Simulation summary

- monoclinic Pu$_{2}$Br$_{3}$F$_{2}$ (C2/m): r²SCAN+U E$_{form}$ -2.79 eV per atom
- orthorhombic Ba$_{2}$FeO$_{3}$ (Immm): r²SCAN (remark: doubtful) volume per atom 17.5 Å³/atom
- lithium yttrium uranium selenide Li4Y3USe8 (R-3m, #166): r²SCAN energy above hull (E$_{hull}$) 12 meV/atom, atomisation energy per atom 4.63 eV per atom, mass per unit volume 5.11 g/cm3, ΔE$_{f}$ with SOC -1.850 eV per atom
- trigonal CdZrBr$_{6}$ (P$\bar{3}$1c): r²SCAN+rVV10 in-plane (ab) electron effective mass 2.3 mₑ, m$_{e}$* along c 36 mₑ
- monoclinic InGa$_{5}$Se$_{2}$S$_{4}$ (Cm), two-dimensional crystal, 1L: r²SCAN+D3(BJ) energy of cleavage 0.28 J m-2
- orthorhombic SrAl$_{2}$Te$_{2}$Se$_{2}$ (Cccm), 600 K: r²SCAN+rVV10 κ$_{L}$,a 0.98 W/m·K, lattice thermal conductivity κ$_{l}$ in the b direction 0.44 W/m·K, κ$_{L}$ along c 0.44 W/m·K
- diopside (CaMgSi$_{2}$O$_{6}$) (C2/c), (11$\bar{1}$) face: r²SCAN+rVV10 surface formation energy 1.40 J m-2
- monoclinic Sr$_{2}$Sb$_{3}$ (P2$_{1}$/c): r²SCAN+rVV10 elastic constant C$_{44}$ 17.9 GPa, elastic constant C$_{55}$ 22.1 GPa, elastic constant C$_{66}$ 27.9 GPa, elastic constant C$_{15}$ 1.3 GPa, elastic constant C$_{25}$ 0.7 GPa, elastic constant C$_{35}$ -0.1 GPa